Calculated properties

| crystal | symmetry | functional | remark | result | lab value |
|---|---|---|---|---|---|
| CoRh2Pt3 | P21/m | r2SCAN meta-GGA | - | energy above the ground-state hull 24 meV per atom; E_coh 5.51 eV atom⁻¹; Fermi-level density of states 0.93 per eV per atom; bare Sommerfeld coefficient 13.08 mJ/(mol K²); density 16.48 g cm⁻³; formation energy with SOC -0.062 eV atom⁻¹ | - |
| tetragonal EuFe₄Al₈ | #139 | r2SCAN meta-GGA | - | energy above the ground-state hull 0.0 meV per atom; E_coh 4.13 eV atom⁻¹; Fermi-level density of states 0.57 per eV per atom; bare Sommerfeld coefficient 17.6 mJ/(mol K²); density 5.06 g cm⁻³ | - |
| Pd3Au4Al4 | Immm | r2SCAN meta-GGA | - | energy above the ground-state hull 68 meV per atom; E_coh 4.20 eV atom⁻¹; Fermi-level density of states 0.25 per eV per atom; bare Sommerfeld coefficient 6.6 mJ/(mol K²); density 11.55 g cm⁻³; formation energy with SOC -0.540 eV atom⁻¹ | - |
| Cr3PdB3 | Cmcm | r2SCAN meta-GGA | - | energy above the ground-state hull 191 meV per atom; E_coh 4.93 eV atom⁻¹; Fermi-level density of states 0.35 per eV per atom; bare Sommerfeld coefficient 5.74 mJ/(mol K²); density 6.96 g cm⁻³ | - |
| cubic PdGeTe | #198 | r2SCAN meta-GGA | - | energy above the ground-state hull 44 meV per atom; E_coh 3.71 eV atom⁻¹; Fermi-level density of states 0.22 per eV per atom; bare Sommerfeld coefficient 1.59 mJ/(mol K²); density 8.04 g cm⁻³; formation energy with SOC -0.285 eV atom⁻¹ | - |
| DyRhBi | P-62m | r2SCAN meta-GGA | 4f levels left out | energy above the ground-state hull 0.0 meV per atom; Fermi-level density of states 0.50 per eV per atom; bare Sommerfeld coefficient 3.51 mJ/(mol K²); density 11.91 g cm⁻³; formation energy with SOC -0.809 eV atom⁻¹ | - |
| rhombohedral Ag₄Sb₃S₈ | #166 | r2SCAN meta-GGA | - | energy above the ground-state hull 106 meV per atom; E_coh 2.97 eV atom⁻¹; Fermi-level density of states 0.74 per eV per atom; bare Sommerfeld coefficient 25.9 mJ/(mol K²); density 5.17 g cm⁻³; formation energy with SOC -0.114 eV atom⁻¹ | - |
| cubic ThS (thorium monosulphide) | #225 | r2SCAN meta-GGA | - | energy above the ground-state hull 0.0 meV per atom; E_coh 6.49 eV atom⁻¹; Fermi-level density of states 0.63 per eV per atom; bare Sommerfeld coefficient 2.96 mJ/(mol K²); density 9.36 g cm⁻³; formation energy with SOC -2.026 eV atom⁻¹ | cohesive energy = 6.55 eV per atom (heat of atomization), Sommerfeld coefficient = 3.7 mJ/(mol K²) (fit below 4.2 K, corrected to stoichiometric ThS, isoperibol calorimetry), density = 9.56 g/cm³ (given as specific gravity), formation enthalpy = -399.6 kJ/mol (cubic, 298 K) |
| tetragonal MgCrIn₅ | #123 | r2SCAN meta-GGA | - | energy above the ground-state hull 65 meV per atom; E_coh 2.44 eV atom⁻¹; Fermi-level density of states 0.39 per eV per atom; bare Sommerfeld coefficient 6.51 mJ/(mol K²); density 6.49 g cm⁻³ | - |
| MgCoB4 | Pbam | r2SCAN meta-GGA | - | energy above the ground-state hull 0.0 meV per atom; E_coh 5.44 eV atom⁻¹; Fermi-level density of states 0.12 per eV per atom; bare Sommerfeld coefficient 1.68 mJ/(mol K²); density 4.17 g cm⁻³ | - |
| orthorhombic Sc₃NiSi₃ | #62 | r2SCAN meta-GGA | - | energy above the ground-state hull 19 meV per atom; E_coh 5.26 eV atom⁻¹; Fermi-level density of states 0.51 per eV per atom; bare Sommerfeld coefficient 8.40 mJ/(mol K²); density 3.99 g cm⁻³ | - |
| tetragonal Pd₂TiIn | #123 | r2SCAN meta-GGA | - | energy above the ground-state hull 23 meV per atom; E_coh 4.42 eV atom⁻¹; Fermi-level density of states 0.49 per eV per atom; bare Sommerfeld coefficient 4.64 mJ/(mol K²); density 9.34 g cm⁻³ | - |
| monoclinic LaMgPtAl | #12 | r2SCAN meta-GGA | - | energy above the ground-state hull 29 meV per atom; E_coh 4.59 eV atom⁻¹; Fermi-level density of states 0.57 per eV per atom; bare Sommerfeld coefficient 5.40 mJ/(mol K²); density 7.15 g cm⁻³; formation energy with SOC -0.851 eV atom⁻¹ | - |
| cubic Mg₆Pd₇Al₁₆ | #225 | r2SCAN meta-GGA | - | energy above the ground-state hull 11 meV per atom; E_coh 3.84 eV atom⁻¹; Fermi-level density of states 0.31 per eV per atom; bare Sommerfeld coefficient 20.9 mJ/(mol K²); density 4.62 g cm⁻³ | - |
| ScTi2GaN | P4/mmm | r2SCAN meta-GGA | - | energy above the ground-state hull 103 meV per atom; E_coh 5.32 eV atom⁻¹; Fermi-level density of states 0.65 per eV per atom; bare Sommerfeld coefficient 7.65 mJ/(mol K²); density 5.08 g cm⁻³ | - |
| orthorhombic Sc₆Ag₂Al | #71 | r2SCAN meta-GGA | - | energy above the ground-state hull 73 meV per atom; E_coh 3.90 eV atom⁻¹; Fermi-level density of states 0.81 per eV per atom; bare Sommerfeld coefficient 17.10 mJ/(mol K²); density 4.28 g cm⁻³ | - |
| orthorhombic Mo₁₃Cr₃ | #38 | r2SCAN meta-GGA | - | energy above the ground-state hull 88 meV per atom; E_coh 5.14 eV atom⁻¹; Fermi-level density of states 0.41 per eV per atom; bare Sommerfeld coefficient 15.4 mJ/(mol K²); density 9.64 g cm⁻³ | - |
| orthorhombic FeCo₂Pt₆ | #69 | r2SCAN meta-GGA | - | energy above the ground-state hull 0.0 meV per atom; E_coh 5.58 eV atom⁻¹; Fermi-level density of states 0.45 per eV per atom; bare Sommerfeld coefficient 9.54 mJ/(mol K²); density 17.5 g cm⁻³; formation energy with SOC -0.206 eV atom⁻¹ | - |
| Cu3NiSe4 | P-43m | r2SCAN meta-GGA | - | energy above the ground-state hull 76 meV per atom; E_coh 3.49 eV atom⁻¹; Fermi-level density of states 0.69 per eV per atom; bare Sommerfeld coefficient 13.04 mJ/(mol K²); density 5.73 g cm⁻³ | - |
| AlV2O4 | I41/amd | r²SCAN+U | - | energy above the ground-state hull 0.0 meV per atom; Fermi-level density of states 0.12 per eV per atom; bare Sommerfeld coefficient 1.89 mJ/(mol K²); density 4.53 g cm⁻³ | - |
| trigonal BaLaCu₂Ge₂ | #164 | r2SCAN meta-GGA | - | energy above the ground-state hull 24 meV per atom; E_coh 4.17 eV atom⁻¹; Fermi-level density of states 0.41 per eV per atom; bare Sommerfeld coefficient 5.76 mJ/(mol K²); density 6.31 g cm⁻³ | - |
| tetragonal WMn₂Pt₉ | #123 | r2SCAN meta-GGA | - | energy above the ground-state hull 6 meV per atom; E_coh 5.90 eV atom⁻¹; Fermi-level density of states 0.54 per eV per atom; bare Sommerfeld coefficient 15.2 mJ/(mol K²); density 18.76 g cm⁻³; formation energy with SOC -0.416 eV atom⁻¹ | - |
| monoclinic TiAu₆Al | #12 | r2SCAN meta-GGA | - | energy above the ground-state hull 57 meV per atom; E_coh 3.87 eV atom⁻¹; Fermi-level density of states 0.30 per eV per atom; bare Sommerfeld coefficient 5.60 mJ/(mol K²); density 15.51 g cm⁻³; formation energy with SOC -0.288 eV atom⁻¹ | - |
| Ca2Ni4SiP3 | P4mm | r2SCAN meta-GGA | - | energy above the ground-state hull 12 meV per atom; E_coh 4.63 eV atom⁻¹; Fermi-level density of states 0.51 per eV per atom; bare Sommerfeld coefficient 12.1 mJ/(mol K²); density 5.06 g cm⁻³ | - |
| tetragonal Tl₂CrBr₄ | #139 | r²SCAN+U+rVV10 | - | energy above the ground-state hull 36 meV per atom; Fermi-level density of states 0.11 per eV per atom; bare Sommerfeld coefficient 1.75 mJ/(mol K²); density 5.90 g cm⁻³; formation energy with SOC -0.874 eV atom⁻¹ | - |
| tetragonal HfCoPt₂ | #139 | r2SCAN meta-GGA | - | energy above the ground-state hull 43 meV per atom; E_coh 6.45 eV atom⁻¹; Fermi-level density of states 0.41 per eV per atom; bare Sommerfeld coefficient 3.84 mJ/(mol K²); density 16.99 g cm⁻³; formation energy with SOC -0.831 eV atom⁻¹ | - |
| orthorhombic Rb₂SrInSb₂ | #72 | r²SCAN+rVV10 | - | energy above the ground-state hull 90 meV per atom; E_coh 2.63 eV atom⁻¹; Fermi-level density of states 0.28 per eV per atom; bare Sommerfeld coefficient 3.96 mJ/(mol K²); density 4.26 g cm⁻³; formation energy with SOC -0.663 eV atom⁻¹ | - |
| orthorhombic YFe₆Ga₆ | #71 | r2SCAN meta-GGA | - | energy above the ground-state hull 0.0 meV per atom; E_coh 4.06 eV atom⁻¹; Fermi-level density of states 0.42 per eV per atom; bare Sommerfeld coefficient 12.9 mJ/(mol K²); density 7.57 g cm⁻³ | - |
| orthorhombic Ba₂Mg₃Bi₄ | #64 | r²SCAN+rVV10 | - | energy above the ground-state hull 50 meV per atom; E_coh 2.99 eV atom⁻¹; Fermi-level density of states 0.24 per eV per atom; bare Sommerfeld coefficient 5.13 mJ/(mol K²); density 7.03 g cm⁻³; formation energy with SOC -0.743 eV atom⁻¹ | - |
| tetragonal NbCo₂Al₃ | #123 | r2SCAN meta-GGA | - | energy above the ground-state hull 25 meV per atom; E_coh 4.92 eV atom⁻¹; Fermi-level density of states 0.30 per eV per atom; bare Sommerfeld coefficient 4.26 mJ/(mol K²); density 6.15 g cm⁻³ | - |
| tetragonal Y₄Ag | #139 | r2SCAN meta-GGA | - | energy above the ground-state hull 42 meV per atom; E_coh 3.96 eV atom⁻¹; Fermi-level density of states 1.04 per eV per atom; bare Sommerfeld coefficient 12.25 mJ/(mol K²); density 5.18 g cm⁻³ | - |
| monoclinic ordered AuGa₀.₅Al₀.₅ | #14 | r2SCAN meta-GGA | - | energy above the ground-state hull 60 meV per atom; E_coh 3.57 eV atom⁻¹; Fermi-level density of states 0.32 per eV per atom; bare Sommerfeld coefficient 1.48 mJ/(mol K²); density 10.86 g cm⁻³; formation energy with SOC -0.276 eV atom⁻¹ | - |